DFT results

Crystal  Space group  Case  Functional  Remark  Result
CuZr2S4  Fd-3m  -  r2SCAN meta-GGA  -  unscreened plasma energy of free electrons 3.20 eV; lowest plasmon 19.60 eV; sunlight absorbed by an opaque piece 65 %; daylight through a 10 nm film 39 %; mean interband ε2 from 800 to 2500 nm 1.8
Ca5As4  No. 64  -  r2SCAN + spin-orbit coupling  The undoped crystal's own electrons and holes change the coefficient by 10 μV/K or more up to 10¹⁹ per cm³ at 600 K and up to 10²⁰ at 900 K, and the second set's often at heavier doping and lower temperature too. Those values, of which some even have their sign reversed, hang on the gap, and on giving electrons and holes the same relaxation time. r2SCAN usually makes a gap too narrow. HSE06 gives these bands a gap of 0.80 eV  undoped Seebeck coefficient (c, 300 K) 0 μV/K; undoped Seebeck coefficient (c, 600 K) -32 μV/K; undoped Seebeck coefficient (c, 900 K) -55 μV/K
a-Sn0.29In0.28Zr0.25Ga0.18O1.77  -  -  r2SCAN+rVV10  a learned potential made the glass  density 6.15 g/cm³
Nb2Sb2S7  No. 44  -  r2SCAN+rVV10  -  electron density of states mass 0.97 m_e; effective density of conduction states at 300 K 2.4e+19 per cm³; distance to the next conduction band 0.83 eV; hole mass 3.3 m_e; hole density of states mass 6.1 m_e; effective density of valence states at 300 K 3.8e+20 per cm³
α-Pa(101) deposited on cubic rubidium telluride (111)  -  -  r2SCAN+rVV10  this method failed a lab check: work of separation  work of separation 0.40 J/m²
WOCl4 (tungsten oxytetrachloride)  No. 79  -  r2SCAN meta-GGA  signs depend on the cell's orientation  second-harmonic coefficient (d33) -7.18 pm/V; second-harmonic coefficient (d31) -6.03 pm/V
orthorhombic BaI2  Pnma  (011) surface  r2SCAN+rVV10  -  surface energy 0.30 J/m²
bixbyite indium(III) oxide  No. 206  neutral O vacancy (VO), O-rich  r2SCAN meta-GGA  -  formation energy 4.04 eV
Tl4O3  No. 11  negative charge carriers (e⁻)  r2SCAN + spin-orbit coupling  The undoped crystal's own electrons and holes change the coefficient by 10 μV/K or more up to 10¹⁸ per cm³ at 900 K, and the second set's often at heavier doping and lower temperature too. Those values hang on the gap, and on giving electrons and holes the same relaxation time. r2SCAN usually makes a gap too narrow. HSE06 gives these bands a gap of 1.19 eV  Seebeck coefficient at 600 K (doping 1e+18 per cm³) -487 μV/K; Seebeck coefficient at 600 K (doping 1e+19 per cm³) -293 μV/K; Seebeck coefficient at 600 K (doping 1e+20 per cm³) -129 μV/K; Seebeck coefficient at 600 K (doping 1e+21 per cm³) -45 μV/K
monoclinic hafnia  No. 14  Ca-S pair (CaHf–SO)  HSE06 hybrid DFT  the host may rearrange around Ca_Hf–S_O(+6); Ca_Hf–S_O(+6) may not be converged; the host may rearrange around Ca_Hf(0); the host may rearrange around S_O(+6); S_O(+6) may not be converged  binding energy (positive if they attract) (Ca_Hf(0) + S_O(+6) → Ca_Hf–S_O(+6)) 1.85 eV
BaCrSn2F8  No. 2  -  r2SCAN+U+rVV10  -  energy above hull 74 meV/atom; density 5.24 g/cm³; formation energy with spin-orbit coupling -2.946 eV/atom
Ga5AlN2P4  No. 156  -  PET-OMat-S (machine-learned potential)  -  formation energy -0.28 eV per atom